DFT results

crystal & symmetry & theory & result \\
\hline
monoclinic HfMoO$_{4}$ & P2$_{1}$/c & r²SCAN+U & magnetic moment 0.00 μB/formula unit \\
L21 Cu$_{2}$TiIn & - & r2SCAN & total magnetization 0.00 μB per formula unit \\